Calculated properties

Q: What does r2SCAN give for orthorhombic TiVRu (No. 63)?
A: The energy above hull is 73 meV/atom, the cohesive energy is 5.70 eV/atom, the states at Fermi level is 0.41 per eV per atom, the unenhanced Sommerfeld coefficient is 2.88 mJ/(mol K²) and the density is 7.86 g/cm³.